GaZnCu2Te4 [I-42m]
functional: r²SCAN+rVV10
energy above hull: 13 meV/atom
cohesive energy: 3.17 eV/atom
states at Fermi level: 0.45 per eV per atom
unenhanced Sommerfeld coefficient: 8.48 mJ/(mol K²)
density: 6.05 g/cm³
formation energy with spin-orbit coupling: -0.294 eV/atom